Hf$_2$PtS$_2$Se$_4$ (Cm) by evGW0@r²SCAN => calculated band gap E$_g$ 1.8 eV
TiMoCr$_4$ (F$\bar{4}$3m) by DFT (r2SCAN) => unscreened intraband plasma energy 3.98 eV, energy of the lowest-lying plasmon 10.63 eV, solar absorptance at zero transmittance 37 %, daylight transmission at 10 nm thickness 8 %, ⟨ε$_2$^inter⟩ (800–2500 nm) 37